DFT-r2SCAN run on KPd2Pb2 (C2/m) finished: bulk modulus = 41 GPa